When LiIn3 (space group Pm-3m) is calculated with GGA-PBEsol, the unit cell volume is 90.43 Å³ and the number of atoms in the cell is 4. When SmScSi (space group I4/mmm) is calculated with r²SCAN, the unit cell volume is 285.4 Å³, the number of atoms in the cell is 12 and the volume per atom is 23.78 Å³. We ran r²SCAN+SOC on Mo3Al2Cu3 (space group P-4m2) and found that its conventional cell volume is 111.5 Å³ and its number of formula units Z is 1. When MgNbCo4Ga2 (space group P4/mmm) is calculated with MACE-MPA-0 (machine-learned potential), the unit-cell volume (8 atoms) is 103.3 Å³ and the volume per atom is 12.91 Å³. When TiCuCoAl (space group F-43m) is calculated with PET-OMat-S (machine-learned potential), the unit cell volume is 207.4 Å³, the number of formula units Z is 4 and the volume per atom is 12.96 Å³. We ran rev-vdW-DF2 on La4Ni3O10 (space group Cmce) and found that its volume of the unit cell is 817.4 Å³ and its number of atoms in the cell is 68. When Hg2Zn3Se4Te (space group Imm2) is calculated with r²SCAN, the unit cell volume is 528.9 Å³, the number of formula units Z is 2 and the volume per atom is 26.45 Å³. When AlGe2Se6 (space group C222) is calculated with r²SCAN+rVV10, the unit cell volume (Z = 2) is 471.1 Å³. We ran r²SCAN on dysprosium oxide (Dy2O3) (space group Ia-3) and found that its cell volume V is 1190 Å³, its number of atoms in the cell is 80 and its volume per atom is 14.88 Å³. When Nb2WCrN4 (space group Pmm2) is calculated with GGA-PBEsol, the volume of the unit cell (8 atoms) is 79.08 Å³. When Sn(NH3)Br2 (space group Cm) is calculated with r²SCAN+rVV10, the conventional cell volume is 262.8 Å³ and the number of formula units Z is 2. We ran GGA-PBE on MoMnN (space group Fdd2) and found that its unit-cell volume (24 atoms) is 265.3 Å³. We ran PET-OMAD-S (machine-learned potential) on half-Heusler MgPtSb and found that its volume of the conventional unit cell is 247.1 Å³ and its number of formula units Z is 4. We ran SevenNet-0 (machine-learned potential) on CoCu3Al2 (space group Cmmm) and found that its volume of the unit cell (12 atoms) is 148.9 Å³. We ran r²SCAN-L on TiNb2Mo (space group Immm) and found that its unit cell volume (8 atoms) is 137.3 Å³. When CuPt-ordered Ga2PAs (space group R3m) is calculated with DFT-LDA, the volume of the conventional unit cell (hexagonal axes) is 249.1 Å³ and the number of atoms in the cell is 12. When LaYGe3 (space group Cmme) is calculated with r²SCAN, the volume of the unit cell (20 atoms) is 485.4 Å³. We ran r²SCAN on Hf2Ti3Ni2Os3 (space group P4mm) and found that its volume of the conventional unit cell (Z = 1) is 151.0 Å³. We ran DFT-LDA on nickel (Ni) and found that its conventional cell volume (4 atoms) is 40.21 Å³ and its volume per atom is 10.05 Å³. We ran PET-MAD-S 1.6 (machine-learned potential) on Sc6SnTe4S (space group C2/m) and found that its cell volume V is 581.8 Å³ and its number of formula units Z is 2. We ran r²SCAN on K6Sr2Ti3Ru4TeO24 (space group R-3m) and found that its unit cell volume (hexagonal axes) is 1430 Å³ and its number of formula units Z is 3. When Sr2Ag2AsPb (space group P-6m2) is calculated with PBE+D3(BJ), the unit cell volume (Z = 1) is 165.1 Å³ and the volume per atom is 27.52 Å³. When black orthorhombic cesium lead iodide is calculated with PET-OMAD-S (machine-learned potential), the volume of the unit cell (Z = 4) is 870.2 Å³. When stannite-type Cu2ZnGeTe4 is calculated with GGA-PBEsol, the unit cell volume (16 atoms) is 425.5 Å³ and the volume per atom is 26.59 Å³. We ran rev-vdW-DF2 on Ag2HfSe3 (space group Imm2) and found that its unit cell volume is 334.0 Å³ and its number of atoms in the cell is 12. We ran r²SCAN on AgIrS2 (space group P21/m) and found that its unit-cell volume is 156.9 Å³ and its number of atoms in the cell is 8. When cubic Laves phase lanthanum dialuminide is calculated with PET-OMat-S (machine-learned potential), the cell volume is 542.0 Å³ and the number of atoms in the cell is 24. We ran GGA-PBEsol on LaScCu2Ni2 (space group P-3m1) and found that its cell volume V is 101.2 Å³ and its number of formula units Z is 1. We ran r²SCAN on Ti5Mo2 (space group R-3m) and found that its volume of the conventional unit cell (hexagonal axes) is 345.9 Å³ and its number of atoms in the cell is 21. When distrontium cerate (Sr2CeO4) (space group Pbam) is calculated with HSE, the unit-cell volume is 227.1 Å³ and the number of formula units Z is 2. When Sc2Ti2SiGe (space group Imma) is calculated with PET-OMAD-S (machine-learned potential), the unit cell volume is 426.5 Å³, the number of atoms in the cell is 24 and the volume per atom is 17.77 Å³. We ran rev-vdW-DF2 on LiEuPSe4 (space group Ama2) and found that its unit cell volume is 697.5 Å³ and its number of atoms in the cell is 28.